| Formula | Symmetry | Functional | Remark | Result |
|---|---|---|---|---|
| Ag5Pt | P-62m | PBEsol | - | unit cell volume 97.88 Å³; number of formula units Z 1; volume per atom 16.31 Å³ |
| Co2Y7Te2 | Imm2 | r2SCAN | - | unit cell volume (Z = 2) 579.3 Å³ |
| Mo6GeSi2 | P-62m | r2SCAN | - | unit cell volume 133.3 Å³; number of atoms in the cell 9 |
| BaB4O7 | Pmn21 | HSE06 | - | unit cell volume 211.9 Å³; number of formula units Z 2 |
| Pt5Ni4Cu | P4/mmm | PET-OMat-S (machine-learned potential) | - | unit cell volume 134.2 Å³; number of atoms in the cell 10 |
| Ti6CuGa | P4/mmm | r2SCAN | - | unit cell volume (Z = 10) 1278 Å³ |
| Pd3Zn | I4/mmm | r2SCAN+SOC | - | unit cell volume (8 atoms) 116.3 Å³ |
| Ga2Ag7Au2 | C2/m | r2SCAN | - | unit cell volume 383.3 Å³; number of formula units Z 2 |
| Al4ZrSiO10 | Amm2 | r2SCAN | - | unit cell volume 325.3 Å³; number of formula units Z 2 |
| PuPm3La2N6 | C2/m | r2SCAN | - | unit cell volume (24 atoms) 407.0 Å³ |
| SrBa2NP | P4/mmm | PET-MAD-S 1.6+D3(BJ) (machine-learned potential) | - | unit cell volume (5 atoms) 142.0 Å³ |
| MgZr3Al3 | P-6m2 | r2SCAN | - | unit cell volume (7 atoms) 136.9 Å³ |
| CdSrRb2Sb2 | P-4m2 | WC | - | unit cell volume (6 atoms) 223.7 Å³ |
| MnCa3N3H | P6_3/m | r2SCAN | - | unit cell volume 222.2 Å³; number of atoms in the cell 16 |
| Ge2CO2 | I-4m2 | r2SCAN+rVV10 | - | unit cell volume (Z = 2) 118.1 Å³ |
| Al3Ti | Cmmm | LAK | - | unit cell volume 128.8 Å³; number of atoms in the cell 8; volume per atom 16.11 Å³ |
| SnNbSr2O6 | I4/m | PBEsol | - | unit cell volume (20 atoms) 273.3 Å³ |
| Al2In3N2P3 | R3m | r2SCAN+D4 | - | unit cell volume (hexagonal axes, 30 atoms) 573.3 Å³; volume per atom 19.11 Å³ |
| Sn2Pd13 | P-1 | r2SCAN | - | unit cell volume (Z = 1) 231.9 Å³; volume per atom 15.46 Å³ |
| CuMgSe2 | P3m1 | AM05 | - | unit cell volume (4 atoms) 92.25 Å³ |
| Sn2AlAu | P-3m1 | PBEsol | - | unit cell volume 90.84 Å³; number of formula units Z 1 |
| SeO2 | Pmc2_1 | r2SCAN+D3(BJ) | - | unit cell volume (12 atoms) 169.9 Å³; volume per atom 14.16 Å³ |
| Tm7P3S6 | P-31m | r2SCAN+rVV10 | - | unit cell volume (Z = 1) 370.1 Å³; volume per atom 23.13 Å³ |
| Mo4Ta | I4/m | r2SCAN+SOC | - | unit cell volume 160.4 Å³; number of formula units Z 2; volume per atom 16.04 Å³ |
| Ag3(AsF6)I2 | C2/m | r2SCAN+rVV10 | - | unit cell volume 460.8 Å³; number of formula units Z 2; volume per atom 19.20 Å³ |
| LaSb | P4/mmm | PBEsol | - | unit cell volume 59.39 Å³; number of formula units Z 1; volume per atom 29.69 Å³ |
| Rb2TlPBr6 | Fm-3m | r2SCAN | - | unit cell volume 1431 Å³; number of atoms in the cell 40 |
| PdCs2Te2 | Immm | PBEsol | - | unit cell volume 371.5 Å³; number of formula units Z 2 |
| rhombohedral FeF3 | - | SevenNet-0 (machine-learned potential) | not the ground state | unit cell volume (hexagonal axes) 338.6 Å³; number of formula units Z 6 |
| Ge3P4 | P-43m | r2SCAN+rVV10 | - | unit cell volume (Z = 1) 140.8 Å³ |
| BiZrBa2O6 | P2_1/c | r2SCAN | doubtful | unit cell volume (20 atoms) 315.5 Å³ |
| SnFr2I4 | I4/mmm | r2SCAN | - | unit cell volume (Z = 2) 759.9 Å³; volume per atom 54.28 Å³ |